DFT results

- GaGe2P (space group I-42d): GGA-PBEsol volume of the conventional unit cell (Z = 4) 345.5 Å³
- Cd3Sb2 (space group Pn-3m): SevenNet-l3i5 (machine-learned potential) conventional cell volume (10 atoms) 327.9 Å³
- Hf2ZrNbO8 (space group P2): MACE-MPA-0 (machine-learned potential) volume of the unit cell (12 atoms) 170.0 Å³
- 2H-CuAlO2 (space group P63/mmc): SevenNet-0 (machine-learned potential) conventional cell volume 81.82 Å³, number of atoms in the cell 8, volume per atom 10.23 Å³
- Sc6AlIn3N10 (space group Amm2): r²SCAN unit cell volume 463.7 Å³, number of atoms in the cell 40
- FePt (space group Pm-3m): PET-OMat-S (machine-learned potential) (remark: not the ground state) volume of the conventional unit cell (Z = 1) 28.39 Å³, volume per atom 14.20 Å³
- CuB2O4 (space group P-1): r2SCAN+U volume of the conventional unit cell 111.3 Å³, number of formula units Z 2
- VSi2C3 (space group Cm): r²SCAN unit cell volume (24 atoms) 260.3 Å³
- CaPd2Pb (space group Immm): GGA-PBEsol unit-cell volume 155.0 Å³, number of formula units Z 2
- Rb2MgF4 (space group Fddd): r²SCAN volume of the conventional unit cell 1178 Å³, number of formula units Z 8, volume per atom 21.03 Å³
- RbBaOF (space group P4/mmm): r2SCAN+rVV10 unit cell volume (4 atoms) 84.68 Å³, volume per atom 21.17 Å³
- MgSiSb2 (space group Pna21): PET-MAD-S 1.6 (machine-learned potential) cell volume (Z = 4) 483.9 Å³
- Ga3NP2 (space group C222): PET-OMAD-S+D3(BJ) (machine-learned potential) unit-cell volume 392.9 Å³, number of formula units Z 4
- PrFe6In6 (space group Immm): GGA-PBE conventional cell volume (26 atoms) 463.8 Å³
- LaMnTeO6 (space group C2/c): r²SCAN cell volume 488.9 Å³, number of formula units Z 4
- RuSi2 (space group P4/mmm): GGA-PBEsol volume of the unit cell 42.66 Å³, number of atoms in the cell 3
- Y3P2Te (space group P-3m1): r²SCAN unit cell volume 149.4 Å³, number of atoms in the cell 6
- Ge7Sb2Se10 (space group R-3m): rev-vdW-DF2 volume of the unit cell (hexagonal axes, Z = 3) 1436 Å³, volume per atom 25.19 Å³
- ferroelectric LiNbO3 (space group R3c): MACE-MPA-0+D3(BJ) (machine-learned potential) volume of the conventional unit cell (hexagonal axes) 324.4 Å³, number of atoms in the cell 30
- Ga4NP2As (space group R3m): HSE unit-cell volume (hexagonal axes) 447.5 Å³, number of formula units Z 3, volume per atom 18.65 Å³
- TiMo2S8 (space group C2/m): rev-vdW-DF2 unit cell volume (22 atoms) 456.6 Å³
- zincblende Si0.5Ge0.5 (space group F-43m): GGA-PBEsol unit-cell volume (8 atoms) 169.8 Å³, volume per atom 21.23 Å³
- RbIF (space group I4/mmm): r²SCAN cell volume V (12 atoms) 366.0 Å³
- Pa2Sn4O9 (space group C2/m): r²SCAN unit cell volume (Z = 2) 491.1 Å³, volume per atom 16.37 Å³
- Tl2CaMn2Te4 (space group C2/m): PET-OMat-S (machine-learned potential) unit cell volume (Z = 2) 603.8 Å³
- PbSn2ZnS4 (space group P1): PET-OMat-S (machine-learned potential) volume of the unit cell (8 atoms) 210.1 Å³
- LaZr2Ni (space group P4/mmm): HSE unit cell volume (Z = 1) 87.52 Å³
- MgAl2Se2S2 (space group R-3m): r²SCAN unit cell volume (hexagonal axes) 473.1 Å³, number of formula units Z 3
- Cs2RbFeF6 (space group Fm-3m): PBE+U volume of the unit cell 826.4 Å³, number of formula units Z 4
- RbBrF (space group I4/mmm): r²SCAN unit cell volume 320.8 Å³, number of formula units Z 4, volume per atom 26.73 Å³
- NbAu2 (space group P6/mmm): MS-PBEl conventional cell volume 50.59 Å³, number of formula units Z 1, volume per atom 16.86 Å³
- Ca3PbSe4 (space group P4/mmm): MACE-MPA-0 (machine-learned potential) volume of the unit cell 221.2 Å³, number of formula units Z 1, volume per atom 27.65 Å³